Bi3ScIr4O14 (R-3m) | r²SCAN | cell volume V (hexagonal axes): 797.3 Å³ | number of atoms in the cell: 66
TaMo3 (No. 71) | optPBE-vdW | volume of the unit cell: 131.3 Å³ | number of formula units Z: 2
Cu2GaTe2S (Cc) | r²SCAN | conventional cell volume: 561.4 Å³ | number of formula units Z: 4
LaOs2 (P63/mmc) | PBE0 | unit cell volume (Z = 4): 227.9 Å³
Al4CN2O (No. 121) | B3LYP | volume of the unit cell (Z = 2): 174.3 Å³ | volume per atom: 10.90 Å³
AISe (No. 156) | PET-OMat-S (machine-learned potential) | volume of the conventional unit cell: 117.2 Å³ | number of atoms in the cell: 4
K2ZnAc2S5 (No. 156) | r2SCAN+rVV10 | conventional cell volume (10 atoms): 285.3 Å³
La2GeTe (No. 166) | r2SCAN+rVV10 | cell volume V (hexagonal axes): 390.6 Å³ | number of formula units Z: 3